crystal & space group & functional & result \\
\hline
BeCu$_{2}$SiS$_{4}$ & I-42m & PET-OMAD-S (machine-learned potential) & unit cell volume (Z = 2) 260.1 Å³ \\
wurtzite CdTe & - & r²SCAN+D3(BJ) & unit cell volume 137.7 Å³; number of formula units Z 2; volume per atom 34.42 Å³ \\
I-AuBr & I4$_{1}$/amd & r²SCAN+D4 & cell volume V 453.8 Å³; number of formula units Z 8; volume per atom 28.36 Å³ \\
AgCuO$_{2}$ & C2/m & PET-OMAD-S (machine-learned potential) & cell volume 95.03 Å³; number of formula units Z 2 \\
PdCu3Zn4 & P4/mmm & r2SCAN meta-GGA & unit-cell volume (8 atoms) 103.0 Å³ \\
Hf$_{2}$TcIn & Fm-3m & r²SCAN+rVV10 & unit cell volume 304.5 Å³; number of formula units Z 4 \\
TaAu & P4/nmm & rev-vdW-DF2 & unit cell volume (Z = 2) 70.45 Å³ \\
B1 YSe & - & r2SCAN meta-GGA & volume of the conventional unit cell (Z = 4) 191.1 Å³ \\